{"formula": "As2Se3", "sg": "Pnma, orthorhombic", "case": "As vacancy (V_{As}), Wyckoff 4c, x = 0.05, y = 0.25, z = 0.17", "xc": "HSE06", "remark": "The perfect crystal gains by a distortion that a defect or a carrier set off in another calculation, so it is probably unstable at 0 K, and these numbers are for the undistorted form", "(+/3-) charge transition level above the VBM [eV]": 0.76, "(+/3-) charge transition level below the CBM [eV]": 0.52}